Simulation summary

Q: What does HSE06 hybrid DFT give for Ba3SnN (No. 14) (temperature: 300)?
A: The share of the heat-carrying phonons' scattering that is by four-phonon collisions at 300 K by the Boltzmann equation in HSE06 is 7.9 % and the free path beyond which half of the heat is carried at 300 K by the Boltzmann equation in HSE06 is 8.9 nm.